DFT results

Formula & Symmetry & Functional & Result \\
\hline
Ga2AlAs3 & I-4m2 & PET-MAD-S 1.6+D3(BJ) (machine-learned potential) & conventional cell volume 270.0 Å³; number of atoms in the cell 12 \\
BiAgOSe & P4/nmm & DFT-HSE06 & unit-cell volume 151.7 Å³; number of formula units Z 2 \\
Ni4Au2Cu3 & C2/m & MACE-MPA-0 (machine-learned potential) & cell volume (Z = 2) 231.4 Å³ \\
tungsten rhenium iron boride (WReFeB6) & Pnma & DFT-r2SCAN & unit cell volume (36 atoms) 317.5 Å³ \\
HfBCl & P-3m1 & r²SCAN+rVV10 & cell volume (Z = 2) 90.54 Å³ \\
yttrium nitride (Y2N) & R-3m & PET-MAD-S 1.6 (machine-learned potential) & volume of the conventional unit cell (hexagonal axes, 18 atoms) 388.5 Å³ \\
CdSiF6 & Fm-3m & SCAN+rVV10 & cell volume V 472.2 Å³; number of atoms in the cell 32 \\
Ru-Co-Ni-Al compound Ru2CoNiAl4 & P4mm & TM & cell volume V 99.18 Å³; number of formula units Z 1 \\
Na-Ga-Al compound NaGa2Al2 & P4/nmm & DFT-r2SCAN & cell volume V 198.0 Å³; number of formula units Z 2 \\
Ta6Mo5Fe & Immm & DFT-r2SCAN & volume of the unit cell 391.0 Å³; number of atoms in the cell 24 \\
wurtzite AlAs & P63mc & PET-MAD-S 1.6 (machine-learned potential) & volume of the conventional unit cell (Z = 2) 91.81 Å³ \\
AuAl & P63/mcm & r²SCAN+SOC & unit cell volume 224.8 Å³; number of formula units Z 6 \\
GaSiS & R-3m & DFT-HSE06 & cell volume (hexagonal axes, 18 atoms) 414.7 Å³ \\
Mg4PbS3Se2 & I4mm & DFT-r2SCAN & cell volume 435.3 Å³; number of atoms in the cell 20 \\
PtNiS4 & P-1 & HSE06+D3(BJ) & unit-cell volume (Z = 1) 94.89 Å³ \\
magnesium zinc oxide (Mg3ZnO4) & P4/mmm & DFT-r2SCAN & conventional cell volume (8 atoms) 75.26 Å³ \\
RbHgInF6 & P312 & SevenNet-0 (machine-learned potential) & unit-cell volume (9 atoms) 186.7 Å³ \\
lutetium silver zinc phosphide (LuAgZnP2) & P3m1 & DFT-PBEsol & volume of the conventional unit cell (5 atoms) 90.52 Å³ \\
beryllium hafnium silicide (BeHfSi) & P63/mmc & DFT-PBEsol & volume of the conventional unit cell (Z = 2) 82.83 Å³ \\
CsAsOF2 & P212121 & DFT-r2SCAN & unit cell volume 417.2 Å³; number of formula units Z 4 \\
K4CdAsP & R3m & PET-OMAD-S (machine-learned potential) & volume of the conventional unit cell (hexagonal axes) 760.3 Å³; number of formula units Z 3 \\
NbN (niobium(III) nitride) & Pm-3m & DFT-PBEsol & unit-cell volume 74.98 Å³; number of atoms in the cell 6 \\
Zr-Fe-Al compound ZrFeAl & Amm2 & DFT-r2SCAN & volume of the unit cell 387.8 Å³; number of atoms in the cell 24 \\
platinum germanide (Pt5Ge) & C2/m & DFT-r2SCAN & cell volume 367.7 Å³; number of atoms in the cell 24; volume per atom 15.32 Å³ \\
GaSb3O6 & P-1 & DFT-r2SCAN & volume of the unit cell (Z = 2) 337.0 Å³ \\
Al4Mn4WCr3Mo4 & P-43m & DFT (LDA) & unit cell volume 203.8 Å³; number of atoms in the cell 16; volume per atom 12.73 Å³ \\
Na-Rb-Au compound NaRbAu2 & P4/mmm & PET-OMAD-S (machine-learned potential) & unit cell volume (4 atoms) 106.8 Å³; volume per atom 26.70 Å³ \\
Fe-Cu-Al compound FeCu2Al4 & R3m & DFT-r2SCAN & unit cell volume (hexagonal axes, Z = 6) 571.3 Å³ \\
TiGeO4 & Cmmm & DFT-PBE & unit cell volume 123.7 Å³; number of atoms in the cell 12 \\
VSe (vanadium(II) selenide) & P63/mmc & SevenNet-l3i5 (machine-learned potential) & unit cell volume 71.01 Å³; number of atoms in the cell 4 \\
Ga4AlN5 & R3m & optB88-vdW & unit-cell volume (hexagonal axes, 30 atoms) 349.0 Å³ \\
aluminum indium nitride (AlIn3N4) & P-43m & DFT-PBEsol & volume of the unit cell 112.5 Å³; number of atoms in the cell 8 \\